First-principles data

Calculations on V2NiAu (space group P4/mmm) with r2SCAN with spin–orbit coupling yield a local orbital moment on V for spin quantisation along the c axis of -0.019 μ_B and an orbital moment of V for a-axis magnetisation of -0.007 μ_B. With r2SCAN with spin–orbit coupling, we obtain for NbV2Al (space group Fm-3m) an orbital moment of V for a-axis magnetisation of -0.027 μ_B. With r2SCAN with spin–orbit coupling, we obtain for C24H24Cl6Cu2N4O8 (space group P-1) a Cu orbital moment for magnetization along [4 3 −4] of 0.025 μ_B and an orbital magnetic moment of copper with spins along [−0.71 1 0.06] of 0.026 μ_B. Calculations on Nb6FeIn (space group Pm-3) with r2SCAN with spin–orbit coupling yield an orbital moment of Fe for a-axis magnetisation of 0.050 μ_B.